Calculated properties

sodium barium palladium hydride NaBaPdH3 (P63/mmc)
functional: DFT (PBE)
cell volume V (Z = 2): 196.9 Å³
volume per atom: 16.41 Å³

InGaAl2Sb4 (P222)
functional: PET-OMAD-S (machine-learned potential)
conventional cell volume: 191.1 Å³
number of formula units Z: 1

sodium silver chloride NaAgCl2 (R-3m)
functional: DFT (PBEsol)
unit-cell volume (hexagonal axes): 252.5 Å³
number of formula units Z: 3

thallium magnesium cadmium fluoride Tl2MgCdF6 (P4/mmm)
functional: hybrid DFT (HSE06)
unit cell volume: 158.4 Å³
number of formula units Z: 1
volume per atom: 15.84 Å³

Sr23SiO24 (Pm)
functional: DFT (r2SCAN)
cell volume (Z = 1): 824.2 Å³
volume per atom: 17.17 Å³

Y2NH3 (Pn-3m)
functional: DFT (r2SCAN)
volume of the conventional unit cell: 148.4 Å³
number of atoms in the cell: 12

InAl4P5 (R3m)
functional: r2SCAN+D3(BJ)
volume of the conventional unit cell (hexagonal axes): 637.6 Å³
number of formula units Z: 3

GaP (gallium monophosphide) (R-3m)
functional: DFT (PBE)
conventional cell volume (hexagonal axes): 251.9 Å³
number of formula units Z: 6

zirconium fluoride Zr3F11 (C2)
functional: DFT (r2SCAN)
unit-cell volume: 733.0 Å³
number of formula units Z: 4

Ba3AsP2 (P-62m)
functional: r2SCAN+rVV10
volume of the conventional unit cell: 408.5 Å³
number of atoms in the cell: 12

europium chromium tantalum oxide Eu2CrTaO6 (Fm-3m)
functional: r2SCAN+U
conventional cell volume (Z = 4): 490.4 Å³
volume per atom: 12.26 Å³

Si2B2O7 (P1)
functional: r2SCAN+rVV10
conventional cell volume (Z = 1): 134.8 Å³